Calculated properties

## Lu2Pr2SrO7 in P21, #4
r²SCAN, without spin-orbit coupling, averaged at 300 K, over all directions results
average effective mass of holes: 2.14 m_e

## Co3ZnRb2F12 in P-1, #2
r²SCAN+U results
μ_0M: 0.13 T

## Zr2AuZn in Amm2
r²SCAN results
450 nm reflectance: 44 %
550 nm reflectance: 48 %
633 nm reflectance: 53 %
650 nm reflectance: 54 %

## Co2Fe3VP6O24 in P1, #1
r²SCAN+U results
elastic tensor component C44: 58.8 GPa
elastic tensor component C55: 52.0 GPa
elastic tensor component C66: 59.0 GPa
elastic tensor component C14: 7.3 GPa
elastic tensor component C15: 0.2 GPa
elastic tensor component C16: -1.8 GPa

## BiCdSrH in P4/nmm, #129
rev-vdW-DF2 results
remark: doubtful: it includes the strain energy of another functional's geometry
E_form: -0.5 eV per atom

## NdN(100) [Fm-3m] covered by TlAlF4(001) [P4/mmm]
r²SCAN+rVV10 results
W_sep: 0.437 J m-2
minimum distance across the interface d_min: 2.64 angstrom
interface dipole barrier: 0.00764 eV

## SnPtYLi in F-43m, #216
r²SCAN-L results
V/N: 19 Å3/atom

## Sr2Se3 in P-1, #2
PBEsol results
Hill shear modulus: 16.51 GPa
aggregate Young's modulus Y (VRH): 43.75 GPa
Poisson's ratio (Voigt–Reuss–Hill average): 0.325
polycrystalline longitudinal sound velocity: 3.683 km s⁻¹
polycrystalline transverse sound velocity: 1.874 km s⁻¹

## Co2Fe2B in Pmma, #51
r²SCAN results
E_form: -0.1 eV per atom

## 3R-CuLaO2, substitutional Eu impurity at the La site, 6.25% Eu-doped
HISS results
calculated HOMO-LUMO gap: 3.786 eV
total magnetization of the cell: 6 μB
largest on-site spin moment: 5.965 μB

## SnPb3Se4 (100) in I4/mmm, #139, 9.1 Å thick film
BEEF-vdW results
remark: doubtful: it includes the strain energy of another functional's geometry
E_surf: 0.3 J m-2

## SrGd0.5Y1.5O4 in Pnma, random alloy
r²SCAN results
V/N: 15 Å3/atom

## BaAgIn2 in Cmcm
r²SCAN results
ρλ along the worst axis: 26.1 ×10⁻¹⁶ Ω m²

## ordered In0.4Al0.6Sb in Imm2, #44
HSE06 results
calculated minimum direct energy gap: 1.404 eV

## Sn2MnO6 in P42/mnm, #136
r²SCAN+U results
avg. on-site spring constant k of Mn: 423 N/m
avg. on-site spring constant k of Sn: 417 N/m
avg. on-site spring constant k of O: 243 N/m

## AuBa in Pnma, #62
SevenNet-l3i5 (machine-learned potential) results
E_form: -0.7 eV per atom

## IrP2O5 in C2/c
r²SCAN+rVV10 results
remark: the magnetic order is undecided
net magnetization: 0.0 μ_B/atom

## AlPd4Mg5 in P4/mmm, #123
r²SCAN results
abs. cross section per particle volume (small sphere in water, 400–700 nm): 20 μm²/μm³
abs. cross section per particle volume (small sphere in water, 700–1350 nm): 3.0 μm²/μm³

## ordered In0.5Al0.5As0.25P0.75 in P-4m2, #115
PBEsol results
V/N: 23 Å3/atom

## Mg2ZnWN4 in I-42m, at 300 K
r²SCAN results
intragrain lattice thermal conductivity along a for a grain size of 100 nm: 16 W m-1 K-1
lattice thermal conductivity κ_L of an individual 100 nm crystallite along the b axis: 16 W m-1 K-1
lattice contribution to the thermal conductivity along c within one grain of size 100 nm: 11 W m-1 K-1

## MnTiTe4 in C2/m, #12, +1.6% biaxial strain parallel to (100)
rev-vdW-DF2 results
D(E) averaged from about 0.2 eV below to about 0.2 eV above E_F: 0.603 states/eV per atom
spin polarization near the Fermi level: 19.54 %
largest on-site spin moment: 3.071 μB
E(ε) − E(0): 1.771 meV/atom
average in-plane stress (tensile positive): 0.694 GPa

## PdTaSe5 in Cmcm, #63
r²SCAN+rVV10 results
CIELAB lightness: 74
redness (a*): -1
CIELAB yellow-blue coordinate b*: 6
metric chroma C*_ab: 6

## SnO(001) [P4/nmm] covered by BaTiO3(010) [Amm2]
r²SCAN+rVV10 results
W_sep: 0.373 J m-2
minimum distance across the interface d_min: 3.27 angstrom
interface dipole barrier: -0.242 eV

## HgBiAs in Cmcm
r²SCAN+rVV10 results
size of the As NMR quadrupolar coupling C_Q: 20.5 MHz
highest ν_NQR(As): 10.6 MHz